According to r²SCAN, La₂Ni₂Ga in Cmmm, no. 65 has an energy above the hull (EAH) of 41 meV atom⁻¹, an E_coh of 4.43 eV/atom, a total DOS at the Fermi energy of 0.62 per eV per atom, a bare electronic specific heat coefficient γ of 7.30 mJ/(mol K²) and a calculated density of 7.18 g/cm3. According to r²SCAN, HfZrTiNi2Pd2As4 in Pm has an energy above the hull (EAH) of 21 meV atom⁻¹, an E_coh of 4.98 eV/atom, a total DOS at the Fermi energy of 0.10 per eV per atom, a bare electronic specific heat coefficient γ of 2.6 mJ/(mol K²), a calculated density of 8.62 g/cm3 and a ΔH_f (incl. SOC) of -0.820 eV/atom. At the r²SCAN level, NbNiRhIn in F4̄3m, no. 216 shows an energy above the hull (EAH) of 96 meV atom⁻¹, an E_coh of 5.03 eV/atom, a total DOS at the Fermi energy of 0.78 per eV per atom, a bare electronic specific heat coefficient γ of 7.32 mJ/(mol K²) and a calculated density of 9.89 g/cm3. According to r²SCAN, Ba₂Pd₄AgGa₃ in P4̄m2, no. 115 has an energy above the hull (EAH) of 74 meV atom⁻¹, an E_coh of 3.81 eV/atom, a total DOS at the Fermi energy of 0.46 per eV per atom, a bare electronic specific heat coefficient γ of 10.9 mJ/(mol K²) and a calculated density of 7.84 g/cm3. At the r²SCAN level, Y2MoMnSi2C in Cm shows an energy above the hull (EAH) of 21 meV atom⁻¹, an E_coh of 5.50 eV/atom, a total DOS at the Fermi energy of 0.43 per eV per atom, a bare electronic specific heat coefficient γ of 7.07 mJ/(mol K²) and a calculated density of 5.55 g/cm3. At the r²SCAN+U+rVV10 level, RbTi₂Cl₈ in P1̄, no. 2 shows an energy above the hull (EAH) of 127 meV atom⁻¹, a total DOS at the Fermi energy of 0.93 per eV per atom, a bare electronic specific heat coefficient γ of 24.1 mJ/(mol K²) and a calculated density of 2.44 g/cm3. According to r²SCAN, Ti₃TaAl₂ in P3̄m1, no. 164 has an energy above the hull (EAH) of 5 meV atom⁻¹, an E_coh of 5.21 eV/atom, a total DOS at the Fermi energy of 1.05 per eV per atom, a bare electronic specific heat coefficient γ of 14.82 mJ/(mol K²), a calculated density of 6.36 g/cm3 and a ΔH_f (incl. SOC) of -0.343 eV/atom. At the r²SCAN level, Ti2TcRu in Fm-3m shows an energy above the hull (EAH) of 0.0 meV atom⁻¹, an E_coh of 6.18 eV/atom, a total DOS at the Fermi energy of 0.66 per eV per atom, a bare electronic specific heat coefficient γ of 6.28 mJ/(mol K²) and a calculated density of 8.40 g/cm3. At the r²SCAN+rVV10 level, Y₅Bi₃ in P6₃/mcm, no. 193 shows an energy above the hull (EAH) of 0.0 meV atom⁻¹, an E_coh of 4.56 eV/atom, a total DOS at the Fermi energy of 0.61 per eV per atom, a bare electronic specific heat coefficient γ of 11.44 mJ/(mol K²), a calculated density of 7.73 g/cm3 and a ΔH_f (incl. SOC) of -0.858 eV/atom. According to r²SCAN, La₃Ru₂Ga₉ in Immm, no. 71 has an energy above the hull (EAH) of 63 meV atom⁻¹, an E_coh of 4.18 eV/atom, a total DOS at the Fermi energy of 0.25 per eV per atom, a bare electronic specific heat coefficient γ of 8.4 mJ/(mol K²) and a calculated density of 7.70 g/cm3. According to r²SCAN, Ti₃CS in Cmcm, no. 63 has an energy above the hull (EAH) of 0.0 meV atom⁻¹, an E_coh of 6.09 eV/atom, a total DOS at the Fermi energy of 0.43 per eV per atom, a bare electronic specific heat coefficient γ of 5.10 mJ/(mol K²) and a calculated density of 4.83 g/cm3. According to r²SCAN, Ag2GaAl3 in P21/m has an energy above the hull (EAH) of 96 meV atom⁻¹, an E_coh of 3.16 eV/atom, a total DOS at the Fermi energy of 0.26 per eV per atom, a bare electronic specific heat coefficient γ of 3.66 mJ/(mol K²) and a calculated density of 5.62 g/cm3. At the r²SCAN level, Hf₈NiIr₃ in C222, no. 21 shows an energy above the hull (EAH) of 57 meV atom⁻¹, an E_coh of 7.05 eV/atom, a total DOS at the Fermi energy of 0.93 per eV per atom, a bare electronic specific heat coefficient γ of 26.4 mJ/(mol K²), a calculated density of 14.75 g/cm3 and a ΔH_f (incl. SOC) of -0.647 eV/atom. According to r²SCAN, Ag₂ZnGa₅ in C2/m, no. 12 has an energy above the hull (EAH) of 108 meV atom⁻¹, an E_coh of 2.58 eV/atom, a total DOS at the Fermi energy of 0.29 per eV per atom, a bare electronic specific heat coefficient γ of 5.52 mJ/(mol K²) and a calculated density of 7.61 g/cm3. At the r²SCAN level, La₂MgCo₅B₂ in P4/mbm, no. 127 shows an energy above the hull (EAH) of 222 meV atom⁻¹, an E_coh of 4.59 eV/atom, a total DOS at the Fermi energy of 0.29 per eV per atom, a bare electronic specific heat coefficient γ of 6.9 mJ/(mol K²) and a calculated density of 7.26 g/cm3. According to r²SCAN, Ir₂CuSn in Fm3̄m, no. 225 has an energy above the hull (EAH) of 97 meV atom⁻¹, an E_coh of 5.38 eV/atom, a total DOS at the Fermi energy of 0.31 per eV per atom, a bare electronic specific heat coefficient γ of 2.96 mJ/(mol K²), a calculated density of 15.84 g/cm3 and a ΔH_f (incl. SOC) of -0.003 eV/atom. According to r²SCAN+rVV10, Ti3TeS5 in P3m1 has an energy above the hull (EAH) of 35 meV atom⁻¹, an E_coh of 5.03 eV/atom, a total DOS at the Fermi energy of 0.24 per eV per atom, a bare electronic specific heat coefficient γ of 5.13 mJ/(mol K²), a calculated density of 3.87 g/cm3 and a ΔH_f (incl. SOC) of -1.398 eV/atom. At the r²SCAN level, SnVSe₂ in P6₃/mmc, no. 194 shows an energy above the hull (EAH) of 134 meV atom⁻¹, an E_coh of 3.88 eV/atom, a total DOS at the Fermi energy of 0.42 per eV per atom, a bare electronic specific heat coefficient γ of 3.92 mJ/(mol K²), a calculated density of 6.02 g/cm3 and a ΔH_f (incl. SOC) of -0.625 eV/atom. According to r²SCAN, Ba2PdAg in Fm-3m has an energy above the hull (EAH) of 49 meV atom⁻¹, an E_coh of 3.14 eV/atom, a total DOS at the Fermi energy of 0.50 per eV per atom, a bare electronic specific heat coefficient γ of 4.72 mJ/(mol K²) and a calculated density of 6.53 g/cm3. At the r²SCAN level, Pd₅Sn in Cmme, no. 67 shows an energy above the hull (EAH) of 0.0 meV atom⁻¹, an E_coh of 4.31 eV/atom, a total DOS at the Fermi energy of 0.48 per eV per atom, a bare electronic specific heat coefficient γ of 6.72 mJ/(mol K²), a calculated density of 11.53 g/cm3 and a ΔH_f (incl. SOC) of -0.350 eV/atom. At the r²SCAN level, Sc₂NiAg in Fm3̄m, no. 225 shows an energy above the hull (EAH) of 58 meV atom⁻¹, an E_coh of 4.20 eV/atom, a total DOS at the Fermi energy of 0.74 per eV per atom, a bare electronic specific heat coefficient γ of 6.96 mJ/(mol K²) and a calculated density of 5.99 g/cm3. According to r²SCAN, TiRhIn in P6̄2m, no. 189 has an energy above the hull (EAH) of 83 meV atom⁻¹, an E_coh of 4.73 eV/atom, a total DOS at the Fermi energy of 0.35 per eV per atom, a bare electronic specific heat coefficient γ of 2.52 mJ/(mol K²) and a calculated density of 8.71 g/cm3. According to r²SCAN, Y₂Pd₅Ga₅ in Pmmm, no. 47 has an energy above the hull (EAH) of 27 meV atom⁻¹, an E_coh of 4.38 eV/atom, a total DOS at the Fermi energy of 0.47 per eV per atom, a bare electronic specific heat coefficient γ of 13.3 mJ/(mol K²) and a calculated density of 8.43 g/cm3. According to r²SCAN, Sc3Rh3GeAs2 in P-62m has an energy above the hull (EAH) of 0.0 meV atom⁻¹, an E_coh of 5.44 eV/atom, a total DOS at the Fermi energy of 0.55 per eV per atom, a bare electronic specific heat coefficient γ of 11.70 mJ/(mol K²) and a calculated density of 7.53 g/cm3. According to r²SCAN, La₂Ni₄Ge₃Sb in P4̄m2, no. 115 has an energy above the hull (EAH) of 65 meV atom⁻¹, an E_coh of 4.74 eV/atom, a total DOS at the Fermi energy of 0.59 per eV per atom, a bare electronic specific heat coefficient γ of 13.8 mJ/(mol K²), a calculated density of 7.92 g/cm3 and a ΔH_f (incl. SOC) of -0.679 eV/atom. According to r²SCAN+rVV10, Ag₂SbTe₅ in P1̄, no. 2 has an energy above the hull (EAH) of 93 meV atom⁻¹, an E_coh of 2.69 eV/atom, a total DOS at the Fermi energy of 0.31 per eV per atom, a bare electronic specific heat coefficient γ of 5.84 mJ/(mol K²), a calculated density of 7.01 g/cm3 and a ΔH_f (incl. SOC) of 0.027 eV/atom. In the lab, FeIr3 (chengdeite, Pm-3m) shows a density of 19.3 g/cm³ (X-ray density). At the r²SCAN level, FeIr₃ in Imm2, no. 44 shows an energy above the hull (EAH) of 1 meV atom⁻¹, an E_coh of 6.62 eV/atom, a total DOS at the Fermi energy of 0.64 per eV per atom, a bare electronic specific heat coefficient γ of 6.00 mJ/(mol K²), a calculated density of 18.99 g/cm3 and a ΔH_f (incl. SOC) of -0.113 eV/atom. At the r²SCAN level, Hf₄RhIn in P4/mmm, no. 123 shows an energy above the hull (EAH) of 0.0 meV atom⁻¹, an E_coh of 5.99 eV/atom, a total DOS at the Fermi energy of 0.57 per eV per atom, a bare electronic specific heat coefficient γ of 7.98 mJ/(mol K²), a calculated density of 12.65 g/cm3 and a ΔH_f (incl. SOC) of -0.444 eV/atom. At the r²SCAN+rVV10 level, Y₄SiTeSe₂ in P2/m, no. 10 shows an energy above the hull (EAH) of 33 meV atom⁻¹, an E_coh of 5.47 eV/atom, a total DOS at the Fermi energy of 0.33 per eV per atom, a bare electronic specific heat coefficient γ of 6.24 mJ/(mol K²), a calculated density of 5.45 g/cm3 and a ΔH_f (incl. SOC) of -1.702 eV/atom. According to r²SCAN, B₆C in R3̄m, no. 166 has an energy above the hull (EAH) of 54 meV atom⁻¹, an E_coh of 6.44 eV/atom, a total DOS at the Fermi energy of 0.08 per eV per atom, a bare electronic specific heat coefficient γ of 1.40 mJ/(mol K²) and a calculated density of 2.36 g/cm3. According to r²SCAN, YCu₃Au₂ in P6/mmm, no. 191 has an energy above the hull (EAH) of 84 meV atom⁻¹, an E_coh of 4.15 eV/atom, a total DOS at the Fermi energy of 0.39 per eV per atom, a bare electronic specific heat coefficient γ of 5.46 mJ/(mol K²), a calculated density of 11.09 g/cm3 and a ΔH_f (incl. SOC) of -0.396 eV/atom. At the r²SCAN+rVV10 level, K₃Np₃SnS₈ in R3̄m, no. 166 shows an energy above the hull (EAH) of 38 meV atom⁻¹, an E_coh of 4.68 eV/atom, a total DOS at the Fermi energy of 0.32 per eV per atom, a bare electronic specific heat coefficient γ of 11.4 mJ/(mol K²), a calculated density of 4.78 g/cm3 and a ΔH_f (incl. SOC) of -1.607 eV/atom.